{"formula": "Mg5Zn", "sg": "Cm", "xc": "r2SCAN", "CIE 1976 lightness": 96, "CIE a*": 0.00, "b* value": 0.00, "C*ab": 0.00}
{"formula": "NbW2MoC4", "sg": "Cmm2, #35", "xc": "r2SCAN+SOC", "formation energy from the elements [eV per atom]": -0.2}